Calculated properties

[r²SCAN] chalcopyrite AgGaSe2: mean linear thermal expansion (1000 K) = 7.5 ppm/K, mean linear thermal expansion (1300 K) = 7.5 ppm/K
[r²SCAN] cotunnite HfO2 (space group Pnma): mean linear thermal expansion (1000 K) = 10.2 ppm/K
[r2SCAN+rVV10] 2H-MoS2: mean linear thermal expansion (100 K) = 3.6 ppm/K, mean linear thermal expansion (200 K) = 5.8 ppm/K, mean linear thermal expansion (300 K) = 6.7 ppm/K, mean linear thermal expansion (400 K) = 7.1 ppm/K, mean linear thermal expansion (500 K) = 7.3 ppm/K, mean linear thermal expansion (700 K) = 7.5 ppm/K [experiment: linear thermal expansion coefficient 5.84 10⁻⁶/K (hexagonal, polycrystal, 300 to 810 K, pellet, 95% dense)]
[r²SCAN] rhombohedral LaAlO3 (space group R-3c): mean linear thermal expansion (1000 K) = 10.2 ppm/K, mean linear thermal expansion (1300 K) = 10.3 ppm/K